Q: What does r2SCAN meta-GGA give for YScPt$_2$ [Amm2]?
A: The Y 4d contribution to N(E$_F$) in states per eV per Y atom is 0.74, the Sc 3d contribution to N(E$_F$) in states per eV per Sc atom is 0.98 and the Pt 5d contribution to N(E$_F$) in states per eV per Pt atom is 0.13.

Q: What does r2SCAN meta-GGA give for Ca3MgZn8 [R3m]?
A: The Ca 3d contribution to N(E$_F$) in states per eV per Ca atom is 0.62 and the Zn 3d contribution to N(E$_F$) in states per eV per Zn atom is 0.008.

Q: What does r2SCAN meta-GGA give for Hf2Ir5Sn [Pbam]?
A: The Hf 5d contribution to N(E$_F$) in states per eV per Hf atom is 0.12, the Ir 5d contribution to N(E$_F$) in states per eV per Ir atom is 0.42, the Sn 5s contribution to N(E$_F$) in states per eV per Sn atom is 0.014 and the Sn 5p contribution to N(E$_F$) in states per eV per Sn atom is 0.098.

Task: estimate the r2SCAN meta-GGA result for Sr$_3$Pd$_2$Au$_2$Ge$_4$ [Immm].
Answer: Sr 4d contribution to N(E$_F$) in states per eV per Sr atom 0.50, Pd 4d contribution to N(E$_F$) in states per eV per Pd atom 0.37, Au 5d contribution to N(E$_F$) in states per eV per Au atom 0.088, Ge 4s contribution to N(E$_F$) in states per eV per Ge atom 0.041 and Ge 4p contribution to N(E$_F$) in states per eV per Ge atom 0.60

Task: estimate the r2SCAN meta-GGA result for Rh2TaGe [Cmcm].
Answer: Rh 4d contribution to N(E$_F$) in states per eV per Rh atom 0.29, Ta 5d contribution to N(E$_F$) in states per eV per Ta atom 0.43, Ge 4s contribution to N(E$_F$) in states per eV per Ge atom 0.021 and Ge 4p contribution to N(E$_F$) in states per eV per Ge atom 0.19

Q: What does r2SCAN meta-GGA give for SrAgRu$_2$O$_8$ [C2/m]?
A: The Ag 4d contribution to N(E$_F$) in states per eV per Ag atom is 0.51, the Sr 4d contribution to N(E$_F$) in states per eV per Sr atom is 0.070, the Ru 4d contribution to N(E$_F$) in states per eV per Ru atom is 0.88 and the O 2p contribution to N(E$_F$) in states per eV per O atom is 0.36.

Q: What does r2SCAN meta-GGA give for CrGePO [P4/nmm]?
A: The Cr 3d contribution to N(E$_F$) in states per eV per Cr atom is 0.15, the Ge 4s contribution to N(E$_F$) in states per eV per Ge atom is 0.078, the Ge 4p contribution to N(E$_F$) in states per eV per Ge atom is 0.20, the P 3p contribution to N(E$_F$) in states per eV per P atom is 0.12 and the O 2p contribution to N(E$_F$) in states per eV per O atom is 0.024.

Q: What does r2SCAN meta-GGA give for Ca$_2$Zn$_3$In [Fmmm]?
A: The Ca 3d contribution to N(E$_F$) in states per eV per Ca atom is 0.58, the Zn 3d contribution to N(E$_F$) in states per eV per Zn atom is 0.007, the In 5s contribution to N(E$_F$) in states per eV per In atom is 0.024 and the In 5p contribution to N(E$_F$) in states per eV per In atom is 0.74.

Q: What does r2SCAN meta-GGA give for CoRuZnGe [F$\bar{4}$3m]?
A: The Co 3d contribution to N(E$_F$) in states per eV per Co atom is 0.40, the Ru 4d contribution to N(E$_F$) in states per eV per Ru atom is 0.37, the Zn 3d contribution to N(E$_F$) in states per eV per Zn atom is 0.017, the Ge 4s contribution to N(E$_F$) in states per eV per Ge atom is 0.021 and the Ge 4p contribution to N(E$_F$) in states per eV per Ge atom is 0.13.

Q: What does r2SCAN meta-GGA give for Lu2AlSi2 [Immm]?
A: The Lu 5d contribution to N(E$_F$) in states per eV per Lu atom is 0.68, the Lu 4f contribution to N(E$_F$) in states per eV per Lu atom is 0.004, the Al 3p contribution to N(E$_F$) in states per eV per Al atom is 0.15 and the Si 3p contribution to N(E$_F$) in states per eV per Si atom is 0.20.

Task: estimate the r2SCAN+rVV10 result for La$_6$IrPt$_2$Br$_3$ [C2/m].
Answer: La 5d contribution to N(E$_F$) in states per eV per La atom 0.96, La 4f contribution to N(E$_F$) in states per eV per La atom 0.12, Ir 5d contribution to N(E$_F$) in states per eV per Ir atom 0.050, Pt 5d contribution to N(E$_F$) in states per eV per Pt atom 0.044 and Br 4p contribution to N(E$_F$) in states per eV per Br atom 0.044

Q: What does r2SCAN meta-GGA give for ScZn2Al [Ama2]?
A: The Sc 3d contribution to N(E$_F$) in states per eV per Sc atom is 0.84, the Zn 3d contribution to N(E$_F$) in states per eV per Zn atom is 0.013 and the Al 3p contribution to N(E$_F$) in states per eV per Al atom is 0.29.